When CoNiCu (P3m1) (under an applied pressure of 12 GPa) is calculated with PBEsol+DMFT, the electronic heat capacity coefficient is 43.56 mJ/(mol K²).
When Mg₂Ti₄CN (P-3m1) (uniaxial [0001] strain of -3%) is calculated with PBEsol+DMFT, the electronic heat capacity coefficient is 16.480 mJ/(mol K²).
When Ti6MnSb2 (P-62m) is calculated with PBEsol+DMFT, the electronic heat capacity coefficient is 28.791 mJ/(mol K²).
When ZrWV₄ (F-43m) is calculated with PBEsol+DMFT, the electronic heat capacity coefficient is 30.714 mJ/(mol K²).